Simulation summary

DFT (PBEsol) run on Mn4N3 (space group I4/mmm) finished: conventional cell volume = 122.7 Å³, number of formula units Z = 2
r2SCAN meta-GGA run on PdRh3Fe4 (space group Im-3m) finished: conventional cell volume = 216.6 Å³, number of atoms in the cell = 16
r2SCAN meta-GGA run on GaIn4As5 (space group I-4) finished: conventional cell volume = 544.7 Å³, number of formula units Z = 2
r2SCAN meta-GGA run on Co2LaSb2 (space group P4/nmm) finished: conventional cell volume (Z = 2) = 199.2 Å³
DFT (PBEsol) run on CoPO (space group P213) finished: conventional cell volume (Z = 4) = 122.4 Å³
DFT (PBEsol) run on AgGaSeTe (space group Fmmm) finished: conventional cell volume = 736.2 Å³, number of formula units Z = 8, volume per atom = 23.00 Å³
HSE06+D3 run on tetragonal CHN (space group I4mm) (remark: doubtful: two programs disagree under rVV10) finished: conventional cell volume (6 atoms) = 83.23 Å³, volume per atom = 13.87 Å³
SevenNet-l3i5 (machine-learned potential) run on RhIr2Fe (space group I-4m2) finished: conventional cell volume = 109.9 Å³, number of formula units Z = 2
r2SCAN meta-GGA run on Al8Fe4Ca (space group I4/mmm) finished: conventional cell volume (26 atoms) = 385.8 Å³, volume per atom = 14.84 Å³
PET-MAD-S 1.6 (machine-learned potential) run on AlRh2W (space group P4/mmm) finished: conventional cell volume (4 atoms) = 55.79 Å³, volume per atom = 13.95 Å³
DFT (PBE) run on Ni5MnCo6Fe4 (space group Fmmm) finished: conventional cell volume = 717.6 Å³, number of formula units Z = 4
DFT (PBEsol) run on Ni2PaGe2 (space group I4/mmm) finished: conventional cell volume (Z = 2) = 155.4 Å³, volume per atom = 15.54 Å³
rev-vdW-DF2 run on PbGeAs4Te8 (space group Cm) finished: conventional cell volume = 816.9 Å³, number of formula units Z = 2
r2SCAN meta-GGA run on SnZnCe (space group P-6m2) finished: conventional cell volume = 153.9 Å³, number of atoms in the cell = 6
rVV10 run on SnZr2C MAX phase finished: conventional cell volume = 147.9 Å³, number of atoms in the cell = 8
r2SCAN meta-GGA run on Fe4LuSi2 (space group Pnnm) finished: conventional cell volume (Z = 2) = 190.7 Å³, volume per atom = 13.62 Å³
r2SCAN+rVV10 run on TaCd7Hg8Te8S8 (space group P1) finished: conventional cell volume = 955.5 Å³, number of formula units Z = 1
WC run on NiRu2 (space group I4/mmm) finished: conventional cell volume = 75.66 Å³, number of atoms in the cell = 6, volume per atom = 12.61 Å³
r2SCAN meta-GGA run on Ta (space group Im-3m) finished: conventional cell volume = 36.02 Å³, number of atoms in the cell = 2, volume per atom = 18.01 Å³
HSE06+D3 run on CdC2Se2O6F6 (space group R-3) finished: conventional cell volume (hexagonal axes) = 799.7 Å³, number of formula units Z = 3, volume per atom = 15.68 Å³
HSE06 hybrid DFT run on HfSiO4 (space group I41/amd) finished: conventional cell volume = 258.9 Å³, number of atoms in the cell = 24
r2SCAN meta-GGA run on CuFe2Zr6 (space group Immm) finished: conventional cell volume (36 atoms) = 694.1 Å³
r2SCAN meta-GGA run on Zr3Sc12LaN16 (space group I4/mmm) finished: conventional cell volume (Z = 2) = 765.4 Å³, volume per atom = 11.96 Å³
HSE06 hybrid DFT run on Ta2W5Nb (space group I4/mmm) finished: conventional cell volume (Z = 2) = 263.1 Å³
r2SCAN+rVV10 run on AgGeSb2Te5 (space group P3m1) finished: conventional cell volume = 263.5 Å³, number of atoms in the cell = 9
SevenNet-l3i5 (machine-learned potential) run on BiAl3As2O12 (space group C2) finished: conventional cell volume (36 atoms) = 546.0 Å³
PET-OMAD-S (machine-learned potential) run on SnSrSe2 (space group P4/mmm) finished: conventional cell volume (4 atoms) = 112.7 Å³
DFT (PBEsol) run on Al2CTe (space group I-42d) finished: conventional cell volume = 296.3 Å³, number of formula units Z = 4
MEAM (force field) run on C14 Laves phase NbFe2 (space group P63/mmc) finished: conventional cell volume (12 atoms) = 163.7 Å³
DFT (PBEsol) run on GaCoRhFe (space group F-43m) finished: conventional cell volume (Z = 4) = 196.9 Å³, volume per atom = 12.30 Å³
PET-MAD-S 1.6 (machine-learned potential) run on Li2TiO3 (space group C2/c) finished: conventional cell volume = 205.9 Å³, number of formula units Z = 4, volume per atom = 8.579 Å³
HSE06 hybrid DFT run on Sr2Ca2Sb2S (space group I4/mmm) finished: conventional cell volume (14 atoms) = 461.5 Å³, volume per atom = 32.96 Å³